Simulation summary

* FeLa4Sb2Se10 in Pbcm, orthorhombic: B3LYP Fe spin magnetic moment ms 3.38 μB